Computed values

compound; space group; case; method; remark; result
orthorhombic SnZn₄S₃Se₂; Imm2; -; PET-OMat-S (machine-learned potential); without LO-TO splitting; top zone-centre optical mode 296 cm^-1
W(PO4)2; P-3m1; -; r2SCAN+rVV10; -; average electron effective mass 0.79 m_e
monoclinic AlS (aluminum monosulfide); C2/m; -; r2SCAN+rVV10 shifted to the HSE06 gap; -; "long-wavelength refractive index 2.30; optical permittivity ε_opt 5.29; optical constant n at 589 nm 2.41; birefringence in the long-wavelength limit 0.108; optical birefringence at 589 nm 0.129; direct absorption onset at α = 1 μm⁻¹ 3.66 eV"
cubic Fr₂PuBr₆; Fm3̄m; -; r2SCAN+rVV10; -; magnitude of the Pu spin magnetic moment with spin-orbit coupling 3.81 Bohr magnetons
AgNbO4; P21/c; -; r2SCAN; -; "crystal density 6.25 g/cm3; energy relative to competing phases 136 meV per atom; E_coh 5.06 eV/atom; density of states at the Fermi level 0.10 per eV per atom"
scheelite strontium tungstate; -; O 1s core-level photoemission, reference: IrO2, in space group 136; r2SCAN; -; "binding energy with respect to the top of the valence band 528.05 eV; core-level binding energy shift -1.95 eV; core-level binding energy shift due to initial-state effects -3.63 eV; final-state contribution to the CLS 1.69 eV"
beta-indium monoselenide; P6₃/mmc; free holes; r2SCAN with spin–orbit coupling; The undoped crystal's own electrons and holes change the coefficient by 10 μV/K or more up to 10¹⁸ per cm³ at 900 K, and the second set's often at heavier doping and lower temperature too. Those values hang on the gap, and on giving electrons and holes the same relaxation time. r2SCAN usually makes a gap too narrow. HSE06 gives these bands a gap of 1.18 eV; "Seebeck coefficient S at T = 900 K and doping concentration 1e+18 cm⁻³ 536 uV/K; Seebeck coefficient S at T = 900 K and doping concentration 1e+19 cm⁻³ 368 uV/K; Seebeck coefficient S at T = 900 K and doping concentration 1e+20 cm⁻³ 178 uV/K"
Sr3CaPtO6; R-3c; at 300 K; r2SCAN; -; "heat-carrier mean free path (median) 26 nm; median group velocity v_g of the heat carriers 2.9 km s⁻¹; thermal-conductivity-weighted median phonon lifetime 7.6 ps"